Li2HfCl6 [R-3], sheet, 3 layers | r²SCAN+D3(BJ)-ATM | cleavage energy: 0.17 J/m2
Ca2LuRuO6 [C2/m] | DFT (r2SCAN) | hole mass (at 27° from [101]): 3.4 m_e | hole mass (along b): 5.2 m_e | hole mass (at 7° from [10−1]): 5.4 m_e
Sr2SiTe2S2 [P21/m], T = 300 K | r²SCAN+rVV10 | frequency below which heat is carried in 100 nm grains (50%): 40 cm-1 | frequency below which heat is carried in 100 nm grains (90%): 149 cm-1
TiPd [P4/nmm] | PET-OMat-S (machine-learned potential) | lowest optical phonon at the zone centre (negative if imaginary): 113.8 cm⁻¹
ordered AgInS0.5Se1.5 [C2] | DFT (PBEsol) | volume: 26.3 Å³/atom
La4N2Se3 [C2/c], T = 300 K | r²SCAN+rVV10 | lattice thermal conductivity: 2.6 W/(m K) | isotopically pure lattice thermal conductivity: 2.6 W/(m K) | lattice thermal conductivity in 100 nm grains: 1.9 W/(m K) | lattice thermal diffusivity: 1.7 mm²/s | isochoric heat capacity: 1.50 MJ/(m³ K) | heat capacity weighted anharmonic linewidth percent of frequency: 1.4
P-4m2 InGaP2(100) [zincblende (110)] on top of I-42d CuInS2(110) | r²SCAN+rVV10 (remark: not checked against measurements) | valence offset (film less substrate): -0.23 eV | conduction offset (film less substrate): 0.80 eV
ordered Mg0.25Zn0.75Se0.5Te0.5 [Amm2] | DFT (PBEsol) | formation energy: -0.62 eV/atom
Cs2HgZn2Cl6 [P-1] | r²SCAN+rVV10 | nearest neighbours (Zn–Cl): 2.21 Å | nearest neighbours (Cs–Cl): 3.44 Å | nearest neighbours (Hg–Cl): 3.48 Å
GaSe/SnSe2 heterobilayer | r²SCAN+rVV10 with HSE06 band edges | electron barrier from the lower sheet into the upper: 1.67 eV
CaMg5As4 [P-3m1] | r²SCAN shifted to the HSE06 gap | computed onset above band gap: 0.61 eV | onset of direct absorption at 10 per μm: 2.79 eV | direct absorption at 589 nm: 0.59 per μm | efficiency of an ideal solar cell 0.5 μm thick by direct absorption: 13.7 %
PdTi3S6 [P-31c] | hybrid DFT (HSE06) | computed band gap: 0.00 eV
Na3Ba7Pd2 [Cmmm] | DFT (r2SCAN) | computed band gap: 0.00 eV
Ag2BO2F [Cmcm], electron transport | HSE06 with spin–orbit coupling | Seebeck coefficient at 300 K (doping 1e+18 per cm³): -463 μV/K | Seebeck coefficient at 300 K (doping 1e+19 per cm³): -268 μV/K | Seebeck coefficient at 300 K (doping 1e+20 per cm³): -102 μV/K | Seebeck coefficient at 300 K (doping 1e+21 per cm³): -24 μV/K
(C4H6O6)(C4H4N2) [P1] | r²SCAN+rVV10 | mean electron effective mass: 6.40 m_e
(211) Ta3Al surface [Pm-3n] | DFT (r2SCAN) | work function: 4.02 eV
Ag2CuF4 [Cmmm] | hybrid DFT (HSE06) | sizes of the largest moments within atomic spheres (Cu): 0.82 μB
CaThB8 [Cmmm] | DFT (r2SCAN) | colour CIELAB (L*): 65 | colour CIELAB (a*): -3 | colour CIELAB (b*): 7 | colour CIELAB (C*): 8
Gd2O2Se [P63/mmc] | DFT (r2SCAN) | energy above hull: 5 meV/atom | cohesive energy: 6.58 eV/atom | density: 7.81 g/cm³
LaMgGa2Al2 [P-3m1] | DFT (r2SCAN) | resistivity times mean free path along worst axis: 60.6 ×10⁻¹⁶ Ω m²
NdClF2 [Cmcm] | DFT (r2SCAN) (remark: 4f levels left out) | energy above hull: 0.0 meV/atom | density: 5.17 g/cm³
Hf3ZrS8 [P2/m] | PET-OMat-S+D3(BJ) (machine-learned potential) | volume: 22.1 Å³/atom
Hf4SnC3 [P63/mmc] | DFT (r2SCAN) | colour CIELAB (L*): 76 | colour CIELAB (a*): 1 | colour CIELAB (b*): 3 | colour CIELAB (C*): 3
Sr3CuMnO6 [C2/c] | hybrid DFT (HSE06) | sizes of the largest moments within atomic spheres (Mn): 2.65 μB | sizes of the largest moments within atomic spheres (Cu): 0.70 μB | sizes of the largest moments within atomic spheres (O): 0.10 μB